1. In5Ga3P8 in R3m: DFT (r2SCAN) lowest optical phonon frequency at Γ (imaginary shown as negative) 30.86 cm⁻¹, lattice thermal conductivity at 300 K, averaged over x, y and z 28.83 W/m·K, κ$_{L}$ perpendicular to c at 300 K 31.54 W/m·K, lattice thermal conductivity parallel to c (300 K) 23.41 W/m·K, isotropic average of the lattice thermal conductivity tensor at 300 K in the absence of isotopic disorder 29.25 W/m·K
2. Pd8AlTe2 in C2/m: DFT (r2SCAN) principal component of the electric field gradient at the aluminum site 1.82 ×10²¹ V/m², Al quadrupolar asymmetry parameter η$_{Q}$ 0.71, magnitude of the Al quadrupole coupling constant 6.46 MHz, highest-frequency Al NQR line 1.79 MHz, principal component of the electric field gradient at the tellurium site 3.80 ×10²¹ V/m², Te quadrupolar asymmetry parameter η$_{Q}$ 0.51
3. β-tellurium(I) iodide, holes: r²SCAN with spin–orbit coupling (remark: The undoped crystal's own electrons and holes change the coefficient by 10 μV/K or more up to 10¹⁸ per cm³ at 600 K and up to 10¹⁹ at 900 K, and the second set's often at heavier doping and lower temperature too. Those values, of which some even have their sign reversed, hang on the gap, and on giving electrons and holes the same relaxation time. r2SCAN usually makes a gap too narrow) Seebeck coefficient at 300 K and a carrier concentration of 1e+18 cm⁻³ 594 μV/K, Seebeck coefficient at 300 K and a carrier concentration of 1e+19 cm⁻³ 396 μV/K, Seebeck coefficient at 300 K and a carrier concentration of 1e+20 cm⁻³ 204 μV/K, Seebeck coefficient at 300 K and a carrier concentration of 1e+21 cm⁻³ 61 μV/K
4. cubic HfFe$_{4}$Ga in F$\bar{4}$3m: r²SCAN with spin–orbit coupling μ₀M_spin 1.16 T
5. tetragonal Sr$_{2}$AlMoO$_{6}$ in I4/mmm: r²SCAN+U shifted to the HSE06 gap n(E ⊥ c) at 589 nm 2.24, n$_{c}$(589 nm) 2.36
6. orthorhombic Zr$_{3}$Sc$_{3}$Rh$_{4}$In$_{6}$ in Amm2, at a pressure of 16 GPa: DFT (PBEsol) V/N 17 A^3/atom
7. rhombohedral Y$_{3}$Mn$_{3}$S$_{8}$ in R$\bar{3}$m: DFT (r2SCAN) Y 4d PDOS at E$_{F}$ (states/eV/Y atom) 0.042, Mn 3d PDOS at E$_{F}$ (states/eV/Mn atom) 0.25, S 3p PDOS at E$_{F}$ (states/eV/S atom) 0.21
8. monoclinic SnVI$_{4}$ in C2/m: r²SCAN+U+rVV10 formation energy from the elements -0.6 eV per atom